Simulation summary

Within r2SCAN, shandite-type Rh₃S₂Tl₂ is found to have a plasma frequency along the a axis of 2.9 eV and a c-axis plasma frequency of 3.1 eV.
Within r2SCAN, orthorhombic CuIr₂La₂ (space group Immm) is found to have a plasma frequency of 4.1 eV, a r.m.s. band velocity at the Fermi level of 0.49 ×10⁶ m/s, a total DOS at the Fermi level (both spins) of 0.56 per eV per atom, an EPC constant λ of 0.65, a λtr of 0.60 and a median phonon energy weighted by α_tr²F(ω)/ω of 7.7 meV.
Within r2SCAN, Ti7TaN8 (space group Fm-3m) is found to have a plasma frequency of 7.8 eV, a r.m.s. band velocity at the Fermi level of 0.74 ×10⁶ m/s, a total DOS at the Fermi level (both spins) of 0.41 per eV per atom, an EPC constant λ of 0.94, a λtr of 1.27 and a median phonon energy weighted by α_tr²F(ω)/ω of 24 meV.
orthorhombic Al₅BaPt₂ (space group Immm) was studied in r2SCAN, where its plasma frequency along the a axis equals 5.8 eV, its b-axis plasma energy equals 4.0 eV and its c-axis plasma frequency equals 4.3 eV.
L12 LaPd₃ (space group Pm-3m) was studied in r2SCAN, where its plasma frequency equals 4.6 eV, its r.m.s. band velocity at the Fermi level equals 0.81 ×10⁶ m/s, its logarithmic average phonon frequency ω_log equals 12 meV, its root-mean-square phonon energy ħω_2 weighted by electron–phonon coupling equals 13 meV, its Eliashberg function moment 2∫ω α²F(ω) dω equals 22 meV² and its phonon energy at which the cumulative electron-phonon coupling λ(ω) reaches half its total equals 11 meV.